Computed values

orthorhombic Sr₃Cu₉Si₂ [Immm, #71] / r²SCAN / interband ε2 (0.5 eV) 41 / interband ε2 (0.75 eV) 28 / interband ε2 (1 eV) 27 / interband ε2 (1.25 eV) 26 / interband ε2 (1.5 eV) 20 / interband ε2 (2 eV) 12
rhombohedral LiAmS₂ [R3̄m, #166] / r²SCAN / magnetisation 0.82 T / spin polarisation at Fermi level 100 %
tetragonal Cu₄Au₃Al [P4/mmm, #123] / r²SCAN / interband ε2 (3 eV) 6.7 / interband ε2 (5 eV) 5.1
tetragonal Al₂GeSe [I4̄2d, #122], Va_Se, at the chemical potential limit most favorable to the defect / r2SCAN with HSE06 band edges (remark: further charges may be stable) / formation energy with Fermi level at valence band top (charge +2) 1.21 eV / formation energy with Fermi level at valence band top (charge +1) 1.95 eV / formation energy with Fermi level at valence band top (charge 0) 2.45 eV / formation energy with Fermi level at valence band top (charge -1) 3.82 eV / formation energy with Fermi level at valence band top (charge -2) 5.14 eV
tetragonal MgCoF₄ [I4̄2m, #121] / HSE06 / theoretical least direct gap 5.53 eV
tetragonal ordered Sc₀.₅In₀.₅N [P4mm, #99] / HSE06 / theoretical band gap 1.45 eV
triclinic C₁₅H₁₈N₂ [P1̄, #2] / r2SCAN+rVV10 shifted to the HSE06 gap / refractive index at long wavelengths 1.77 / electronic permittivity 3.14 / refractive index at 589 nm 1.82 / birefringence at long wavelengths 0.287 / birefringence at 589 nm 0.338 / Abbe number 19
orthorhombic Ba₂Nb₂O₇ [Cmc2₁, #36], Va_O, lattice site 4a (0 0.3 0.21), growth environment most favourable for its incorporation / r2SCAN with HSE06 band edges (remark: further charges may be stable) / formation energy with Fermi level in mid gap -1.63 eV